Calculated properties

Formula & Symmetry & System & Theory & Remark & Result \\
\hline
VAlNaO4 & No. 82 & - & PBEsol+SOC & - & density of states within about 0.2 eV of the Fermi energy 0.543 states/eV per atom; max. atomic spin moment m_s 0.905 Bohr magnetons; largest orbital moment magnitude on any atom 0.008 Bohr magnetons \\
InGeGaTe3 & No. 156 & - & WC & - & density of states within about 0.2 eV of the Fermi energy 0.423 states/eV per atom \\
L10 PtV & - & - & vdW-DF3-opt1 & - & density of states within about 0.2 eV of the Fermi energy 0.705 states/eV per atom; avg. Fermi velocity v_F 4.538 10⁵ m/s; directionally averaged bare plasma frequency 5.690 eV; Drude plasma frequency for light polarized in the basal plane 5.810 eV; c-axis Drude plasma frequency 5.442 eV; orientation-averaged ρλ product 8.324 10⁻¹⁶ Ω m² \\
Pt5IrNb2 & No. 139 & - & BEEF-vdW & - & density of states within about 0.2 eV of the Fermi energy 1.027 states/eV per atom \\
Co2Ru3Ni & No. 38 & - & DFT (PBEsol) & - & density of states within about 0.2 eV of the Fermi energy 1.211 states/eV per atom; spin polarization P close to the Fermi level -7.30 %; max. atomic spin moment m_s 1.101 Bohr magnetons \\
NiHfC2 & No. 129 & - & vdW-DF3-opt1 & - & density of states within about 0.2 eV of the Fermi energy 0.271 states/eV per atom \\
CuNb & No. 194 & - & DFT (LDA) & - & density of states within about 0.2 eV of the Fermi energy 0.609 states/eV per atom; avg. Fermi velocity v_F 2.875 10⁵ m/s \\
Ti2TaVGe2 & P-4m2 & - & DFT (PBEsol) & - & density of states within about 0.2 eV of the Fermi energy 0.554 states/eV per atom \\
Ni4Co2Zr & - & thin (101)-oriented layer, about 11 Å thick (on the ordered crystal's own axes) & DFT (PBEsol) & - & density of states within about 0.2 eV of the Fermi energy 1.211 states/eV per atom; spin polarization P close to the Fermi level -48.78 %; max. atomic spin moment m_s 1.674 Bohr magnetons \\
TiTaWAl & - & (110) film, about 12 Å thick, with Ga for the outermost Al & hybrid DFT (HSE06) & - & density of states within about 0.2 eV of the Fermi energy 0.481 states/eV per atom \\
BaMgAl & I4/mmm & - & hybrid DFT (HSE06) & - & density of states within about 0.2 eV of the Fermi energy 0.558 states/eV per atom \\
NiYSb & No. 194 & - & DFT (PBEsol) & doubtful: the k-mesh, or the interpolation on it, may be too coarse & density of states within about 0.2 eV of the Fermi energy 0.405 states/eV per atom \\